{"compound": "CoNiSnZr", "space_group": "F-43m, no. 216", "method": "r²SCAN", "log moment slope with log volume": 0.94, "hydrostatic bulk modulus [GPa]": 151}